Simulation summary

[r2SCAN] Sr2MgSnO5 in No. 36: αe = 1.89, binding energy of the electron polaron = 113 meV, m*_pol (electron) = 0.51 m0, Fröhlich electron-phonon coupling parameter for holes = 5.19, Eb (hole polaron) = 331 meV, mean energy of the longitudinal polar phonons = 59 meV
[r2SCAN] Rb2NaGdF6 in Fm-3m: net spin moment = 0.70 μB per atom
[r2SCAN] pyrite-type ZnSe2 in No. 205, calculated at 300 K: 50% quantile of the κL-weighted phonon frequency distribution for a 100 nm grain size = 51 cm-1, 90% quantile of the κL-weighted phonon frequency distribution for a 100 nm grain size = 128 cm-1
[r²SCAN+rVV10] C2H2O4Pb in No. 19 (remark: without LO-TO splitting): top zone-centre optical mode = 3033 cm-1
[r²SCAN with spin–orbit coupling] WSb2O6 in P-1, electrons: thermoelectric power (TEP) at 900 K with doping of 1e+18 per cubic centimetre = -625 μV/K, thermoelectric power (TEP) at 900 K with doping of 1e+19 per cubic centimetre = -426 μV/K, thermoelectric power (TEP) at 900 K with doping of 1e+20 per cubic centimetre = -229 μV/K, thermoelectric power (TEP) at 900 K with doping of 1e+21 per cubic centimetre = -48 μV/K
[r²SCAN+U] Na5Mo2F13 in No. 12: mean Na Bader volume = 8.2 Å3, mean Mo Bader volume = 10.5 Å3, mean F Bader volume = 14.6 Å3
[r2SCAN] HfFe3P2 in No. 12: N(EF) = 0.37 per eV per atom
[r2SCAN] brownmillerite Sr2In2O5 in No. 46, calculated at 300 K: cubic anharmonic force as a percentage of the harmonic force at classical thermal displacements = 19, percent 4-phonon contribution to τ⁻¹ of heat-carrying phonons = 8, coherences' conductivity κC as a percentage of total lattice thermal conductivity = 19